At the rVV10 level, Se substituting for S (site 3 of 4) in HfZr2TaS8 [C2/m] (1 in 16) shows a near-Fermi-level density of states (DOS, window half-width ≈ 0.4 eV) of 0.310 states/eV per atom.
According to DFT-r2SCAN, orthorhombic ordered GeSe0.75S0.25 [Pmn21] has a Kurtz–Perry effective second-harmonic generation coefficient dKP of 320 pm/V, a maximum SHG coefficient d for parallel pump and harmonic polarizations of 709 pm/V and a Miller's ratio of 0.040 pm/V.
According to r²SCAN+rVV10, amorphous Ta0.84Al0.16O2.34 (remark: a learned potential made the glass) has a density d of 6.91 g cm⁻³.
According to r²SCAN and r²SCAN+rVV10, rhombohedral cesium lithium indium chloride (Cs2LiInCl6) [R-3m] has a highest infrared-active longitudinal optical mode frequency of 314 cm⁻¹.
According to DFT-r2SCAN, a neutral vacancy on the oxygen sublattice (VO) in orthorhombic silver palladium oxide (Ag2PdO2) [Immm] (O-rich) has an unrelaxed formation energy E_f of 1.95 eV and a variation of the total magnetic moment of 0.0 μB.
At the r²SCAN+U+rVV10 level, TlPbMnCl6 [P1] shows an absolute value of the spin moment μS at the Mn site (SOC included) of 3.75 μB and a net spin moment μS from a spin-orbit calculation of 4.00 μB per formula unit.
According to r²SCAN + SOC, n-type conduction in orthorhombic AgInS2 has a Seebeck coefficient α for a doping density of 1e+18/cm³ at 900 K of -395 μV K⁻¹, a Seebeck coefficient α for a doping density of 1e+19/cm³ at 900 K of -211 μV K⁻¹ and a Seebeck coefficient α for a doping density of 1e+20/cm³ at 900 K of -78 μV K⁻¹.
At the DFT-r2SCAN level, orthorhombic LiGaOS [Pmc21] shows a number of 4s electrons per gallium atom in filled states of 0.7, a mean energy of the filled gallium 4s states measured from the valence band edge of -6.32 eV, a number of 4p electrons per gallium atom in filled states of 1.2, a mean energy of the filled gallium 4p states measured from the valence band edge of -4.47 eV, a number of 2p electrons per oxygen atom in filled states of 5.1 and a mean energy of the filled oxygen 2p states measured from the valence band edge of -2.75 eV.